Computed values

Formula; Symmetry; System; Method; Result
La6Al7; R-3m; (10-11) surface, 14.9 Å film; r²SCAN; work function 2.81 eV
Ca1 Se2; C2/c; -; r2SCAN+D3(BJ)-ATM; E_form -1.48 eV/atom
Ba2VO4; I4/mmm; -; GW (G₀W₀@r2SCAN); computed band-gap energy 1.69 eV
Ca4Cu; C2/m; -; r²SCAN; "modulus of rigidity (G) 7.5 GPa; Young's modulus 20.0 GPa; lateral contraction ratio ν 0.34; crystal density 2.13 g cm⁻³; hydrostatic bulk modulus 20.7 GPa; AU 3.1"